Simulation summary

Calculations on Mg14ZrCu [P-6m2] with r²SCAN yield a states at the Fermi level of 0.39 per eV per atom. With r²SCAN, we obtain for the (10-10) surface of MnCo5Ge3 [P63/mcm] (remark: on the first side of (10−10), next to Co) a barrier to splitting adsorbed CO2 in r2SCAN of 0.69 eV, a barrier to splitting gaseous CO2 in r2SCAN of 0.573 eV and a transition-state energy for splitting CO2 in r2SCAN of 0.57 eV. With r²SCAN+rVV10, we obtain for AgHgBrF2 [P2_1/m] a nearest neighbours (Hg–F) of 2.20 Å, a nearest neighbours (Ag–F) of 2.36 Å and a nearest neighbours (Hg–Br) of 2.53 Å. With r²SCAN with spin–orbit coupling, we obtain for free carriers (electrons) in antifluorite Mg2Ge (remark: The undoped crystal's own electrons and holes change the coefficient by 10 μV/K or more up to 10¹⁹ per cm³ at 600 K and up to 10¹⁹ at 900 K, and the second set's often at heavier doping and lower temperature too. Those values hang on the gap, and on giving electrons and holes the same relaxation time. r2SCAN usually makes a gap too narrow. HSE06 gives these bands a gap of 0.44 eV) a highest power factor over relaxation time (with a coefficient of at least 100 microvolt per K, 300 K) of 6.9 ×10¹⁰ W/(m K² s), a highest power factor over relaxation time (with a coefficient of at least 100 microvolt per K, 600 K) of 23 ×10¹⁰ W/(m K² s) and a highest power factor over relaxation time (with a coefficient of at least 100 microvolt per K, 900 K) of 61 ×10¹⁰ W/(m K² s). Calculations on In2SnGeO7 [Cm] with r²SCAN yield a mean electron effective mass of 0.25 electron masses. Calculations on a-Si0.26C0.56H0.18 (2.434 g/cc) with r²SCAN+rVV10 (remark: a learned potential made the glass; this method failed its lab check; its conductivities tend to be low) yield a Allen-Feldman thermal conductivity (100 K) of 0.404 W/(m K), a Allen-Feldman thermal conductivity (150 K) of 0.632 W/(m K), a Allen-Feldman thermal conductivity (200 K) of 0.798 W/(m K), a Allen-Feldman thermal conductivity (250 K) of 0.917 W/(m K), a Allen-Feldman thermal conductivity (400 K) of 1.11 W/(m K) and a Allen-Feldman thermal conductivity (500 K) of 1.17 W/(m K). With strained cells' stresses (r²SCAN), we obtain for ZnBeGe2N4 [I-4] a longitudinal modulus, as AMSET was given it of 362 GPa. With r²SCAN+rVV10, we obtain for Sr2P2Se6 [P21/c] a rms displacement at 298 K (Se, a) of 0.121 Å, a rms displacement at 298 K (Se, b) of 0.122 Å and a rms displacement at 298 K (Se, c) of 0.115 Å. With HISS, we obtain for CaFeRuGe2 [I-4m2] a calculated band gap of 0.00 eV. With HSE06, we obtain for a (103)-oriented surface of Sr4As2O [I4/mmm] (a half layer of Sr termination above As, from the bulk band edges) a surface ionization energy of 2.11 eV. Calculations on Mg2PSe [R3m] (at 300 K) with r²SCAN yield a median free path (heat carriers) of 5.2 nm, a median speed (heat carriers) of 2.5 km/s and a median lifetime (heat carriers) of 2.6 ps. Calculations on a (11-20)-oriented surface of 2H delafossite CuCrO2 (CuCrO2 termination above CuCrO2, from the bulk band edges) with HSE06 yield a surface ionization energy of 5.37 eV. With HSE06, we obtain for LaAuSn [P63mc] a calculated band gap of 0.00 eV. Calculations on Na2CrHf2Te6 [C2/m] with r²SCAN+rVV10 yield a magnetisation of 0.14 T and a spin polarisation at Fermi level of 22 %. Calculations on Sr3Ag2Au3 [Cmcm] with r²SCAN yield an interband ε2 (3 eV) of 4.9 and an interband ε2 (5 eV) of 4.5. With r²SCAN, we obtain for La2AlSn [Amm2] a colour CIELAB (L*) of 75, a colour CIELAB (a*) of -3, a colour CIELAB (b*) of 0.00 and a colour CIELAB (C*) of 3. With rVV10, we obtain for Hf3Pt2SSe9 [P3m1] (-0.5% uniaxial strain along [1-100]) an energy relative to the unstrained cell of 0.207 meV/atom and a uniaxial stress, positive in tension of -0.548 GPa. Calculations on VCoNiRh [Pmmm] with r²SCAN yield a states at the Fermi level of 0.44 per eV per atom. Calculations on an isolated Si impurity in ScSbSe [P4/nmm] with r²SCAN (remark: it replaces Se; with a chemical potential of -1.79 eV for the replaced atom) yield a heat of solution from its element of 0.63 eV. With r²SCAN, we obtain for a (411)-oriented surface of Sr4TiNb3O12 [Im-3m] a surface energy of 1.40 J/m². Calculations on IrIn3 [P4_2/mnm] with r²SCAN yield an elastic constant (C11) of 177 GPa, an elastic constant (C12) of 68.5 GPa, an elastic constant (C13) of 65.8 GPa, an elastic constant (C33) of 125 GPa, an elastic constant (C44) of 57.6 GPa and an elastic constant (C66) of 61.3 GPa. Calculations on SnSi2Ge [Imm2] with PET-OMat-S (machine-learned potential) yield a volume of 24.7 Å³ per atom. Calculations on CaPtNiSi2 [I-4m2] with PET-OMat-S (machine-learned potential) yield a lowest optical phonon at the zone centre (negative if imaginary) of 115.8 cm⁻¹. Calculations on Rb2LiPuF6 [Fm-3m] with r²SCAN shifted to the HSE06 gap yield an onset of direct absorption at 10 per μm of 6.64 eV, a direct absorption at 589 nm of 0.00 per μm and an efficiency of an ideal solar cell 0.5 μm thick by direct absorption of 0.0 %.